Computed values

Calculations on Ca2FeTeO6 [P-1] with r2SCAN+U (remark: has imaginary modes) yield a largest imaginary phonon frequency of -116 1/cm, a max. phonon frequency of 757 1/cm and a maximum longitudinal phonon frequency at the Gamma point of 757 1/cm.